Calculated properties

compound & symmetry & method & remark & result \\
\hline
Ca6Se3TeS2 & C2/m & PBEsol & - & volume of the unit cell 606.4 Å³; number of atoms in the cell 24 \\
Cs2CdCl2Br2 & I4/mmm & r2SCAN+D3(BJ)-ATM & - & volume of the unit cell (14 atoms) 494.6 Å³ \\
LaCo5Ga7 & Imm2 & r2SCAN & - & volume of the unit cell 380.4 Å³; number of atoms in the cell 26 \\
β-boron oxide & - & MACE-MPA-0 (machine-learned potential) & - & volume of the unit cell (Z = 4) 151.6 Å³; volume per atom 7.582 Å³ \\
rhombohedral I$_6$K$_2$LiSb & R3, #146 & r2SCAN+rVV10 & - & volume of the unit cell (hexagonal axes, 30 atoms) 1187 Å³ \\
hexagonal I$_5$Mg$_4$P & P$\bar{6}$2m, #189 & r2SCAN & - & volume of the unit cell 349.3 Å³; number of formula units Z 1; volume per atom 34.93 Å³ \\
lithium azide (LiN$_3$) & - & r2SCAN & - & volume of the unit cell 85.51 Å³; number of formula units Z 2; volume per atom 10.69 Å³ \\
LiNbF6 & R-3 & PBEsol & - & volume of the unit cell (hexagonal axes, Z = 3) 356.2 Å³ \\
tetragonal MnMo & P4/nmm, #129 & PBEsol & not the ground state & volume of the unit cell (Z = 2) 52.83 Å³; volume per atom 13.21 Å³ \\
rhombohedral Cd$_5$S$_3$Se$_2$ & R3m, #160 & LDA & - & volume of the unit cell (hexagonal axes, 30 atoms) 768.6 Å³; volume per atom 25.62 Å³ \\
tetragonal Au$_2$Sn & I4/mcm, #140 & PBEsol & - & volume of the unit cell (Z = 4) 250.4 Å³; volume per atom 20.86 Å³ \\
Cd₂Hg₂SSeTe₂ & Amm2 & mBEEF & - & volume of the unit cell (16 atoms) 501.6 Å³ \\